According to r2SCAN+U+rVV10, PaVI6 in P-31m, #162 has an electron DOS effective mass of 12 mₑ, an effective density of states in the conduction band at room temperature of 1.1e+21 per cm³, a separation between the lowest conduction band and the next one of the same spin of 0.00 eV, an E_CBM(opposite spin) − E_CBM of 0.25 eV, a m_h* of 20 mₑ and a valence-band density-of-states effective mass of 10 mₑ.
At the r2SCAN+rVV10 level, Cs4AuHCl2 in P2/m, #10 shows an electron DOS effective mass of 0.55 mₑ, an effective density of states in the conduction band at room temperature of 1e+19 per cm³, an energy separation between the two lowest conduction bands of 0.33 eV, a m_h* of 15 mₑ, a valence-band density-of-states effective mass of 11 mₑ and a N_v at room temperature of 8.7e+20 per cm³.
According to r²SCAN, CuPO4 in C2/c has an electron DOS effective mass of 7.2 mₑ, an effective density of states in the conduction band at room temperature of 4.9e+20 per cm³, an energy separation between the two lowest conduction bands of 0.39 eV, a m_h* of 3.7 mₑ, a valence-band density-of-states effective mass of 4.0 mₑ and a N_v at room temperature of 2e+20 per cm³.
At the r2SCAN+rVV10 level, RbTl3Br8 in C2/m, #12 shows an electron DOS effective mass of 2.4 mₑ, an effective density of states in the conduction band at room temperature of 9.5e+19 per cm³, an energy separation between the two lowest conduction bands of 0.01 eV, a m_h* of 1.9 mₑ, a valence-band density-of-states effective mass of 3.2 mₑ and a N_v at room temperature of 1.4e+20 per cm³.
According to r²SCAN, K3Tl2CaO6 in C2/m has an electron DOS effective mass of 2.9 mₑ, an effective density of states in the conduction band at room temperature of 1.3e+20 per cm³, a separation between the lowest conduction band and the next one of the same spin of 2.54 eV, an E_CBM(opposite spin) − E_CBM of 1.84 eV, a m_h* of 2.9 mₑ and a valence-band density-of-states effective mass of 6.3 mₑ.
At the r²SCAN level, K2AgSnF8 in P-1, #2 shows an electron DOS effective mass of 21 mₑ, an effective density of states in the conduction band at room temperature of 2.3e+21 per cm³, a separation between the lowest conduction band and the next one of the same spin of 3.04 eV, a valence-band density-of-states effective mass of 17 mₑ, a N_v at room temperature of 1.8e+21 per cm³ and a splitting between the top valence band and the next same-spin band of 0.60 eV.
According to r²SCAN, ordered Ga0.5Al0.5N in P3m1, #156 has an electron DOS effective mass of 0.25 mₑ, an effective density of states in the conduction band at room temperature of 3.1e+18 per cm³, an energy separation between the two lowest conduction bands of 2.77 eV, a m_h* of 1.6 mₑ, a valence-band density-of-states effective mass of 2.7 mₑ and a N_v at room temperature of 1.1e+20 per cm³.
At the r²SCAN level, K3NaNp2O9 in P-3m1 shows an electron DOS effective mass of 31 mₑ, an effective density of states in the conduction band at room temperature of 4.4e+21 per cm³, an energy separation between the two lowest conduction bands of 0.00 eV, a m_h* of 3.4 mₑ, a valence-band density-of-states effective mass of 7.7 mₑ and a N_v at room temperature of 5.3e+20 per cm³.
According to r2SCAN+rVV10, Ba2AgN in R3m has an electron DOS effective mass of 0.35 mₑ, an effective density of states in the conduction band at room temperature of 5.1e+18 per cm³, an energy separation between the two lowest conduction bands of 0.57 eV, a m_h* of 0.73 mₑ, a valence-band density-of-states effective mass of 4.2 mₑ and a N_v at room temperature of 2.1e+20 per cm³.
At the r2SCAN+rVV10 level, FrCl (francium chloride) in Fm-3m, #225 shows an electron DOS effective mass of 0.36 mₑ, an effective density of states in the conduction band at room temperature of 5.4e+18 per cm³, an energy separation between the two lowest conduction bands of 2.50 eV, a m_h* of 1.7 mₑ, a valence-band density-of-states effective mass of 7.4 mₑ and a N_v at room temperature of 5e+20 per cm³.
At the r²SCAN level, Ca12Al14O33 in I-4 shows an electron DOS effective mass of 0.54 mₑ, an effective density of states in the conduction band at room temperature of 9.9e+18 per cm³, an energy separation between the two lowest conduction bands of 1.24 eV, a valence-band density-of-states effective mass of 26 mₑ, a N_v at room temperature of 3.3e+21 per cm³ and an E(VB) − E(VB−1) of 0.00 eV.
According to r2SCAN+rVV10, Rb2TiAt6 in Fm-3m, #225 has an electron DOS effective mass of 5.8 mₑ, an effective density of states in the conduction band at room temperature of 3.5e+20 per cm³, an energy separation between the two lowest conduction bands of 0.00 eV, a m_h* of 0.85 mₑ, a valence-band density-of-states effective mass of 3.4 mₑ and a N_v at room temperature of 1.6e+20 per cm³.
According to r²SCAN, MgCd2O3 in Cmc2_1, #36 has an electron DOS effective mass of 0.24 mₑ, an effective density of states in the conduction band at room temperature of 2.9e+18 per cm³, an energy separation between the two lowest conduction bands of 4.05 eV, a m_h* of 2.6 mₑ, a valence-band density-of-states effective mass of 3.7 mₑ and a N_v at room temperature of 1.8e+20 per cm³.
At the r2SCAN+U level, Rb3WCl2F6 in P-3m1, #164 shows an electron DOS effective mass of 36 mₑ, an effective density of states in the conduction band at room temperature of 5.5e+21 per cm³, a separation between the lowest conduction band and the next one of the same spin of 0.00 eV, a valence-band density-of-states effective mass of 22 mₑ, a N_v at room temperature of 2.5e+21 per cm³ and a splitting between the top valence band and the next same-spin band of 1.03 eV.
At the r2SCAN+rVV10 level, C14H4N4O2S2 in P2_1/c, #14 shows an electron DOS effective mass of 6.8 mₑ, an effective density of states in the conduction band at room temperature of 4.4e+20 per cm³, an energy separation between the two lowest conduction bands of 0.00 eV, a m_h* of 4.1 mₑ, a valence-band density-of-states effective mass of 3.9 mₑ and a N_v at room temperature of 2e+20 per cm³.
According to r²SCAN, Bi2CmO4At in P4/mmm, #123 has an electron DOS effective mass of 0.21 mₑ, an effective density of states in the conduction band at room temperature of 2.4e+18 per cm³, a separation between the lowest conduction band and the next one of the same spin of 1.78 eV, a m_h* of 1.5 mₑ, a valence-band density-of-states effective mass of 3.6 mₑ and a N_v at room temperature of 1.7e+20 per cm³.